L12 LaPd3, (100)-oriented surface, LaPd termination above 2 Pd and, on the other side, 2 Pd termination above LaPd by r2SCAN meta-GGA → mean surface energy γ 1.48 J/m^2, mean tensile surface stress τ (in-plane average) 1.3 N/m
niobium triselenide (NbSe3) (P21/m) by r²SCAN+D3, Reuss's bound, as under hydrostatic pressure → bulk modulus B0 42 GPa
Ca2InRhO6 (P21/c), (001)-oriented surface, O termination above Ca2O, from the bulk band edges by r2SCAN meta-GGA → surface ionization energy 4.07 eV
Hg6TiAs4Cl7 (Pa-3) by r²SCAN+rVV10 → ΔE_hull 0.0 meV atom⁻¹, atomization energy per atom 2.54 eV/atom, crystal density 6.74 g/cm^3, formation energy with SOC -0.830 eV/atom
Sc4IrAg3 (P4/mmm) by r2SCAN meta-GGA → interband contribution to ε2 at 0.5 eV 43, interband contribution to ε2 at 0.75 eV 18, interband contribution to ε2 at 1 eV 12, interband contribution to ε2 at 1.25 eV 8.9, interband contribution to ε2 at 1.5 eV 8.0, interband contribution to ε2 at 2 eV 6.7
CuC3NH4I (P-1) by HSE06 hybrid DFT → high-frequency dielectric constant 3.75, refractive index 1.94, birefringence 0.204, sub-bandgap reflectance 0.102, clamped-ion polarisability 14.1 Å³ per formula unit
In3Al5As3Sb5 (R3m) by r²SCAN0+SOC → computed direct band gap 1.019 eV
LiSr2(CN2)Br3 (Fd-3m), missing Br atom (v(Br)) by r²SCAN with HSE06 band edges → emission FWHM at 300 K for hole capture in charge state 0 0.56 eV
P42/mmc PtS(112)/R-3c InF3(10-14) by r²SCAN+rVV10 → interface separation energy 1.69 J/m^2, minimum atom–atom distance between film and substrate 2.06 Å, interface dipole Δ -1.85 eV
Ba6NiIn2 (P21/c) by r2SCAN meta-GGA → number of electrons per f.u. not assigned to any atom 0.23
LiCuInAlTe4 (I-4), uniaxial strain ∥ [110]: +1% by r2SCAN meta-GGA → strain energy Es 0.472 meV atom⁻¹, applied uniaxial stress (σ > 0 for tension) 0.496 GPa
Rb2ZnSe2 (Ibam) by r²SCAN+rVV10 → 4p-projected electron count per Rb site in the occupied bands 6.0, centre of gravity of the occupied Rb 4p states with respect to the top of the valence band -10.58 eV, 3d-projected electron count per Zn site in the occupied bands 10, centre of gravity of the occupied Zn 3d states with respect to the top of the valence band -5.88 eV, 4p-projected electron count per Se site in the occupied bands 5.3, centre of gravity of the occupied Se 4p states with respect to the top of the valence band -1.16 eV
ML WSSe (Se side down) contacted by AuIn2(111) by r²SCAN+rVV10 with HSE06 band edges (remark: this method failed a lab check: a barrier's change between two contacts, against spectra) → n-type barrier height 0.835 eV, p-type barrier height 1.095 eV
LaO2 (Amm2) by DFT (PBEsol) → lowest Γ-point phonon frequency excluding acoustic modes (imaginary reported as negative) 110.6 1/cm, lattice thermal conductivity (κxx + κyy + κzz)/3 at 300 K 7.803 W m⁻¹ K⁻¹, lattice thermal conductivity (κxx + κyy + κzz)/3 at 300 K with one isotope per element 7.810 W m⁻¹ K⁻¹
LaGdV2O8 (I-4m2) by r2SCAN meta-GGA → E_form -3.26 eV/atom
RbBa3TaO6 (R-3c), elements: metals by r2SCAN meta-GGA → energy cost of the most favourable interchange of two atoms of different species 0.41 eV
BaNiCuZn (R3m) by r2SCAN meta-GGA → free-carrier plasma energy without interband screening 3.91 eV, minimum unscreened plasma energy over polarizations 2.24 eV, lowest plasmon energy 7.65 eV, localised surface plasmon Q factor (−ε1/ε2) for 633 nm light 0.46, solar absorptivity of the opaque material 40 %, T_vis of a 10 nm film 37 %
KNbO2 (R3m), (01-15) surface by r2SCAN meta-GGA (remark: may be polar) → E_surf 1.06 J/m^2
Al4S2Se3Te (Pm) by rev-vdW-DF2 → cell volume per atom 22.6 Å3/atom
CsVAt3 (P63/mmc) by HSE06 hybrid DFT → computed Eg^dir 3.52 eV, computed band gap in the presence of spin-orbit coupling 3.31 eV
La4FeSb2Se10 (Pbcm) by r²SCAN+rVV10 → hole mass parallel to the c-axis 0.91 m0, b-axis hole mass mh,b 11 m0
WMo2O8 (P-3m1) by r2SCAN meta-GGA → cell volume per atom 15.7 Å3/atom
LaPt2SnSi (P4/nmm) by r2SCAN meta-GGA → perceptual lightness L* 76, CIE 1976 a* coordinate 1, CIE b* 9, chroma (C*ab) 9
Si24.5P5.9Al2.3O67.3 glass by r²SCAN+rVV10 (remark: a learned potential made the glass) → mass per unit volume 2.239 g/cm^3, Young modulus 60.405 GPa, average number of nearest neighbors per cation 4.021, bond length averaged over all bonds 1.614 Å, formation energy per atom (E_form) -2.836 eV/atom
RbTaB2O6 (Pmn21) by HSE06 hybrid DFT → computed Eg^dir 5.46 eV, computed band gap in the presence of spin-orbit coupling 5.12 eV
Sr2Mg4Au3In (P-4m2) by r2SCAN meta-GGA → real part of the dielectric constant at a wavelength of 633 nm -18, imaginary permittivity ε″ at 633 nm 12
A15 niobium-three-tin, Cd replacing Nb (Cd(Nb)), on 1 of 24 sublattice sites by HSE06 hybrid DFT → density of states N(E) averaged over approximately EF ± 0.4 eV 0.698 states/eV per atom
Rb3La3PuSe8 (R-3m) by r²SCAN+rVV10 → ΔE_hull 43 meV atom⁻¹, atomization energy per atom 4.66 eV/atom, crystal density 4.87 g/cm^3, formation energy with SOC -1.968 eV/atom
FeRu6Ga5 (Cmmm) by r2SCAN meta-GGA → G 109 GPa, Young modulus 281 GPa, Poisson ratio (ν) 0.29, crystal density 10.5 g/cm^3, bulk modulus B 228 GPa, universal anisotropy index A^U 0.28
potassium zinc orthophosphate (KZnPO4) (Pna21) by r2SCAN meta-GGA (remark: has imaginary modes) → high-frequency dielectric constant 2.49, refractive index 1.58, birefringence 0.036, sub-bandgap reflectance 0.050, clamped-ion polarisability 8.05 Å³ per formula unit, largest ωLO among the polar modes 1179 1/cm
Ce4U2O11 (C2) by HSE06 hybrid DFT → computed Eg^dir 0.36 eV
Sc2RuNi (P4/mmm) by r2SCAN meta-GGA → lowest Γ-point phonon frequency excluding acoustic modes (imaginary reported as negative) 141.9 1/cm